First-principles data

LiLaGeSe4 [P21/m] by GGA-PBEsol -> volume 25.4 Å³ per atom
GePbC2 [P-4m2] by DFT-LDA -> lowest zone-center optical phonon frequency (negative if imaginary) 153.8 cm⁻¹
zinc blende Sn$_{0.5}$Ge$_{0.5}$, (001) biaxial strain, ε = -3% by WC -> theoretical band gap E$_{g}$ 0.00 eV
Na2 O11 Ti5 [C2/m] by GGA-PBEsol -> volume 11.9 Å³ per atom
ordered Hg$_{0.5}$Mg$_{0.5}$S [R3m] by HSE06@PBE -> theoretical direct gap E$_{g}$,dir 1.709 eV
AuBrF [Ibam] by rev-vdW-DF2 -> ρ$_{calc}$ 7.35 g/cm^3, energy relative to competing phases 22 meV atom⁻¹
TiSSe [P3m1], sheet, 1 layer by PBE+D3(BJ) -> cleavage energy E$_{cl}$ 0.53 J/m²
CaTi2N3 [P-3m1] by linear response in r²SCAN -> electron-phonon coupling strength 0.81
B$_{2}$O$_{3}$-II by r²SCAN -> ρ$_{calc}$ 3.10 g/cm^3, cohesive energy per atom 6.71 eV/atom [experiment: density = 3.11 g/cm³ (B2O3-II); B2O3 (phase not stated): cohesive energy = 6.18 eV per atom]
Au1 H2 Pd2 [Imm2] by r²SCAN -> volume 11.0 Å³ per atom
TaHS2 [Cm] by r²SCAN+D3 -> theoretical smallest direct bandgap minus fundamental bandgap of an isolated layer 0.00 eV, depth of the highest occupied state below the vacuum level in an isolated layer 4.90 eV, vacuum level difference across the freestanding monolayer 1.57 eV, theoretical band gap shift of the free-standing single layer relative to the bulk 0.77 eV, total magnetic moment per area of an isolated single layer 0 μB per nm²
ordered Si$_{0.5}$Ge$_{0.25}$Sn$_{0.25}$ [P$\bar{4}$m2], (001) biaxial strain, ε = -2% by GGA-PBEsol -> Debye temperature from elastic constants 375.1 K